First-principles data

ZrTiGe2Si2 (C2, monoclinic); r²SCAN; conventional cell volume 194.3 Å³; number of atoms in the cell 12
PdTeCl2 (P-1); rev-vdW-DF2; unit cell volume 191.7 Å³; number of formula units Z 2
In4AlP4As (I-4m2); PET-OMat-S (machine-learned potential); unit-cell volume (20 atoms) 515.2 Å³
beta-brass (CuZn) (Pm-3m, cubic); HSE06; conventional cell volume (2 atoms) 26.00 Å³
MgPt2Ga (P4/mmm, tetragonal); MS2; unit cell volume 59.03 Å³; number of atoms in the cell 4
NdS (Fm-3m); PBEsol+U; volume of the conventional unit cell 182.4 Å³; number of formula units Z 4; volume per atom 22.80 Å³
Mg2Zn2Si4P3N5 (P1, triclinic); PET-OMat-S (machine-learned potential); volume of the unit cell (16 atoms) 221.2 Å³; volume per atom 13.83 Å³
Cs4HgSb2 (R-3m, rhombohedral); r²SCAN+rVV10; unit cell volume (hexagonal axes) 1122 Å³; number of atoms in the cell 21; volume per atom 53.44 Å³